| compound | space group | system | theory | remark | result |
|---|---|---|---|---|---|
| ZrSeS | P3m1 | 600 K | r2SCAN+rVV10 | - | median phonon mean free path for heat conduction 29 nm; median group velocity vg of the heat carriers 3.0 km/s; median relaxation time of heat-carrying phonons 8.6 ps |
| Hf4MoPd(110) | P4/mmm | t_film = 4.7 Å | r2SCAN | doubtful | average DOS within approximately ±0.2 eV of the Fermi level 0.967 states/eV per atom |
| Ca3PClBr2 | P4/mmm | - | SCAN | - | average volume per atom 27.8 A^3/atom |
| Li2TlAlSe4 | I-4 | -1% biaxial strain in the (001) plane | HSE06 | - | calculated minimum direct band gap 2.384 eV |
| HfZrON2 | I4mm | - | r2SCAN | - | rate of change of the band gap with pressure 7.7 meV/GPa; calculated band gap volume deformation potential -1.24 eV; calculated dE_g^dir/d ln V -1.44 eV; bulk modulus 161 GPa |
| P4/mbm Hf3Ge2(110) on P63/mmc GaSe(0001) | - | - | r2SCAN+rVV10 | - | shortest interatomic distance across the interface 2.44 angstrom; interface dipole (ID) -0.57 eV |
| TeSe5 | C2 | F substitutional on Se (FSe), Wyckoff 4c, x = 0.11, y = 0.62, z = 0.82 | r2SCAN+rVV10 with HSE06 band edges | - | unpaired electron number in the q = +1 state 0.00; unpaired electron number in the q = 0 state 1; unpaired electron number in the q = -1 state 0.00 |
| BaCuP | P63/mmc | - | r2SCAN | - | absorption cross section per unit volume of a small sphere in water from 400 to 700 nm 12 μm²/μm³; absorption cross section per unit volume of a small sphere in water from 700 to 1350 nm 1.4 μm²/μm³ |